DFT results

Within r2SCAN meta-GGA, Au<sub>2</sub>Ga<sub>3</sub>Mg (Immm) is found to have a free-carrier plasma energy without interband screening of 5.29 eV, a minimum unscreened plasma energy over polarizations of 4.23 eV, a lowest-energy plasmon of 14.00 eV, a plasmonic figure of merit −ε′/ε″ at 633 nm of 0.46, a solar absorptance α<sub>s</sub> (opaque) of 29 % and a fraction of daylight transmitted by a 10-nm-thick film of 16 %.
CdCl<sub>9</sub>K<sub>3</sub>Mg<sub>2</sub> (P-3m1) was studied in r2SCAN+rVV10, where its effective mass of electrons in the (001) plane equals 0.39 m₀ and its electron mass parallel to the c-axis equals 0.45 m₀.
Within r2SCAN + SOC, n-type conduction in Ca<sub>6</sub>O<sub>8</sub>Zr (Fm-3m) is found to have a maximum power factor per unit relaxation time (PF/τ) at 300 K of 12 ×10¹⁰ W/(m K² s), a maximum power factor per unit relaxation time (PF/τ) at 600 K of 33 ×10¹⁰ W/(m K² s) and a maximum power factor per unit relaxation time (PF/τ) at 900 K of 58 ×10¹⁰ W/(m K² s).
C<sub>8</sub>H<sub>6</sub>F<sub>3</sub>IO<sub>6</sub>S (P-1) was studied in r2SCAN+rVV10, where its NN O–I separation equals 1.96 angstrom.
K4PdAs2S8 (P-1) was studied in r2SCAN+rVV10 shifted to the HSE06 gap, where its real part of the refractive index at 589 nm with the electric field 36° off the b axis equals 2.15, its refractive index at 589 nm for light polarized at 35° to a equals 2.19 and its refractive index n for 589 nm light polarised at 46° to the c axis equals 2.41.
CaIrZn<sub>11</sub> (C2/m) was studied in r2SCAN meta-GGA, where its stiffness matrix element C<sub>44</sub> equals 69.4 GPa, its stiffness matrix element C<sub>55</sub> equals 42.2 GPa, its stiffness matrix element C<sub>66</sub> equals 25.3 GPa, its stiffness matrix element C<sub>15</sub> equals -0.9 GPa, its stiffness matrix element C<sub>25</sub> equals -1.2 GPa and its stiffness matrix element C<sub>35</sub> equals 8.5 GPa.
Within r2SCAN meta-GGA, OTi<sub>3</sub> (Cmmm) is found to have a magnetic moment per atom of 0.00 μB/atom.
Within r2SCAN+rVV10, the YCuS<sub>2</sub>(100) [Pnma]/CuPN<sub>2</sub>(110) [I-42d] interface is found to have an ideal work of separation (W<sub>sep</sub>) of 1.47 J/m2, a shortest interatomic distance across the interface of 2.12 angstrom and a dipole potential step across the interface of 0.29 eV.
Within GFN1-xTB (tight binding), BC8 Si (uniaxially strained by -1.5% along [001]) is found to have a computed VBM–CBM gap of 0.00 eV. In the lab, unstrained Si (BC8, Ia-3) shows a band gap of 0.03 eV (direct).
Hf6ON2 (P-31m) was studied in r2SCAN meta-GGA, where its free-carrier plasma energy without interband screening equals 2.66 eV, its minimum unscreened plasma energy over polarizations equals 2.61 eV, its solar absorptance α<sub>s</sub> (opaque) equals 51 %, its fraction of daylight transmitted by a 10-nm-thick film equals 32 % and its interband ε<sub>2</sub> averaged over 800–2500 nm equals 27.
Ga<sub>8</sub>Ni<sub>4</sub>Sc (I4/mmm) was studied in r2SCAN meta-GGA, where its interband imaginary permittivity ε″ at 3 eV equals 16 and its interband imaginary permittivity ε″ at 5 eV equals 13.
PPtY<sub>2</sub> (Amm2) (same cell size and shape as Ca<sub>2</sub>PtP) was studied in HSE06 hybrid DFT, where its computed VBM–CBM gap equals 0.00 eV.
Within HSE06 hybrid DFT, Ag<sub>2</sub>F<sub>6</sub>Rh (P4<sub>2</sub>/mnm) is found to have a computed VBM–CBM gap of 0.91 eV.
Ge<sub>3</sub>MgSr (Cmcm) was studied in r2SCAN meta-GGA, where its perceptual lightness L* equals 70, its a* equals 0.00, its CIELAB yellow-blue coordinate b* equals -7 and its colour coordinate C* (CIELAB) equals 7.
CdAl3SiN5 (P21) was studied in r2SCAN+rVV10, where its bulk modulus B equals 205 GPa.
Cu<sub>2</sub>FeSe<sub>4</sub> (Imma) was studied in r2SCAN meta-GGA, where its average atomic basin volume of copper from Bader analysis equals 13.4 Å^3, its average atomic basin volume of iron from Bader analysis equals 10.5 Å^3 and its average atomic basin volume of selenium from Bader analysis equals 25.2 Å^3.
Within r2SCAN+U, AsCMnNaO<sub>7</sub> (P2<sub>1</sub>) is found to have a hole effective mass at 24° from the a* axis of 7.9 m₀, a hole effective mass m<sub>h</sub>* at 5° to the [101] axis of 16 m₀ and a hole mass along the b-axis of 36 m₀.
PmS<sub>3</sub>Yb (Cmcm) was studied in HSE06 hybrid DFT (remark: 4f levels left out), where its computed smallest direct gap equals 1.77 eV.
Co(0001) on rock salt-type NaF(110) was studied in r2SCAN+rVV10 with HSE06 band edges, where its n-type barrier height equals 3.44 eV.
AlGa<sub>6</sub>Zn (C2/m) was studied in r2SCAN meta-GGA, where its interband imaginary permittivity ε″ at 0.5 eV equals 70, its interband imaginary permittivity ε″ at 0.75 eV equals 55, its interband imaginary permittivity ε″ at 1 eV equals 83, its interband imaginary permittivity ε″ at 1.25 eV equals 91, its interband imaginary permittivity ε″ at 1.5 eV equals 56 and its interband imaginary permittivity ε″ at 2 eV equals 24.
ferroelectric P<sub>2</sub>S<sub>6</sub>Sn<sub>2</sub> (structure from r2SCAN relaxation) was studied in mTASK, where its computed VBM–CBM gap equals 3.19 eV.
Within r2SCAN meta-GGA, Ir<sub>8</sub>Nb (I4/mmm) is found to have a small-sphere absorption in water over the 400–700 nm range of 7.4 μm²/μm³ and a small-sphere absorption in water over the 700–1350 nm range of 2.8 μm²/μm³.
Within HSE06 hybrid DFT, interstitial Na in KNa2O(OH) (I4mm) is found to have a transition level ε(0/1+) measured from the VBM of 3.80 eV and a transition level ε(0/1+) measured down from the CBM of 0.04 eV.
An Al-on-S antisite defect (Al<sub>S</sub>) in chalcopyrite AlCuS<sub>2</sub> was studied in r2SCAN with HSE06 band edges, where its number of singly occupied orbitals in the +2 charge state equals 1, its number of singly occupied orbitals in the +1 charge state equals 0.00, its number of singly occupied orbitals in the 0 charge state equals 1, its number of singly occupied orbitals in the -1 charge state equals 0.00 and its number of singly occupied orbitals in the -2 charge state equals 1.